Computed values

SrY2Si3O10 (P-1), Nd on Y's site, site 2i at 0.36 0.75 0.99, in the growth that favours it most | r2SCAN with HSE06 band edges (remark: further charges may be stable) | formation energy with Fermi level at valence band top (charge 0): 0.01 eV
triclinic ordered CaZr$_{0.5}$Ti$_{0.5}$SiO$_{5}$ (P$\bar{1}$, no. 2), Zr-site Al, in the growth limit that most favours this defect | r2SCAN with HSE06 band edges | formation energy with Fermi level at valence band top (charge +1): 0.86 eV | formation energy with Fermi level at valence band top (charge 0): 1.84 eV | formation energy with Fermi level at valence band top (charge -1): 3.21 eV
1T-SnS$_{2}$, Sn-site Fe, in the growth limit that most favours this defect | r2SCAN+rVV10 with HSE06 band edges (remark: further charges may be stable) | formation energy with Fermi level at valence band top (charge -2): 5.00 eV
hexagonal Ga$_{12}$SrO$_{19}$ (P6$_{3}$/mmc, no. 194), O-site vacancy, lattice site 6h, frac. coords 0.82 0.64 0.25, in the growth limit where the defect forms most readily | r2SCAN with HSE06 band edges (remark: further charges may be stable; By its imaginary polar vibration the perfect crystal would distort at 0 K, and these numbers are for the undistorted form) | formation energy with Fermi level at valence band top (charge +2): -4.23 eV | formation energy with Fermi level at valence band top (charge +1): -1.86 eV | formation energy with Fermi level at valence band top (charge 0): 1.09 eV